Simulation summary

## hexagonal AlN (11-20) on top of cubic LiZnN (110)
r2SCAN+rVV10 with HSE06 band edges results
barrier height for holes going from the film to the substrate: -1.44 eV
barrier height for electrons going from the substrate to the film: 2.31 eV

## tetragonal CdSnP2 (100) on top of tetragonal MgGeAs2 (100), coincidence cell 2
r2SCAN+rVV10 with HSE06 band edges results
remark: not checked against measurements
barrier height for holes going from the film to the substrate: -0.05 eV
barrier height for electrons going from the substrate to the film: -0.36 eV

## monoclinic La2SiO5 (010) on top of cubic PbTe (100)
r2SCAN+rVV10 with HSE06 band edges results
barrier height for holes going from the film to the substrate: -2.50 eV

## P-1 Fe3Al2Si3(001) on I4/mmm Th2N2Te(101)
r2SCAN+rVV10 with HSE06 band edges results
barrier height for holes going from the film to the substrate: 0.99 eV
barrier height for electrons going from the substrate to the film: -0.05 eV

## hexagonal MoSe2 (0001) on top of tetragonal La2Pd2O5 (100)
r2SCAN+rVV10 with HSE06 band edges results
barrier height for holes going from the film to the substrate: 0.43 eV
barrier height for electrons going from the substrate to the film: -1.03 eV

## cubic InP (110) on top of tetragonal CaO2 (001)
r2SCAN+rVV10 with HSE06 band edges results
barrier height for holes going from the film to the substrate: 1.48 eV
barrier height for electrons going from the substrate to the film: -2.25 eV

## orthorhombic PdF4 (110) on top of tetragonal ZnSnP2 (101)
r2SCAN+rVV10 with HSE06 band edges results
barrier height for holes going from the film to the substrate: -1.93 eV
barrier height for electrons going from the substrate to the film: -0.69 eV

## monoclinic Ga2O3 (100) on top of orthorhombic Mg2SiO4 (100)
r2SCAN+rVV10 with HSE06 band edges results
barrier height for holes going from the film to the substrate: -0.121 eV
barrier height for electrons going from the substrate to the film: -2.73 eV

## R-3m Ca2PI(10-14) on P4/nmm LaOBr(001)
r2SCAN+rVV10 with HSE06 band edges results
barrier height for holes going from the film to the substrate: 3.36 eV
barrier height for electrons going from the substrate to the film: 0.66 eV

## cubic CdS (110) on top of cubic Y2Ti2O7 (110)
r2SCAN+rVV10 with HSE06 band edges results
barrier height for holes going from the film to the substrate: 1.41 eV
barrier height for electrons going from the substrate to the film: -0.978 eV

## trigonal SnSe2 (0001) on top of rhombohedral RbNdS2 (10-14)
r2SCAN+rVV10 with HSE06 band edges results
remark: 4f levels left out
barrier height for holes going from the film to the substrate: -0.62 eV
barrier height for electrons going from the substrate to the film: -2.43 eV

## cubic RbF (100) on top of orthorhombic BaNb2O6 (001), coincidence cell 2
r2SCAN+rVV10 with HSE06 band edges results
barrier height for holes going from the film to the substrate: -1.65 eV
barrier height for electrons going from the substrate to the film: 1.75 eV